formula  space group  functional  remark  result
KAu  P-6m2  PET-OMat-S+D3(BJ) (machine-learned potential)  -  volume of the unit cell 71.31 Å³; number of atoms in the cell 2
SrIn2As2  P6_3/mmc  HSE06  -  volume of the unit cell (Z = 2) 284.9 Å³; volume per atom 28.49 Å³
Hf3ZrN4  Imm2  PBE  -  volume of the unit cell 188.7 Å³; number of formula units Z 2
Mg3MnSe2Te2  R3m  LDA+U  not the ground state  volume of the unit cell (hexagonal axes) 685.6 Å³; number of formula units Z 3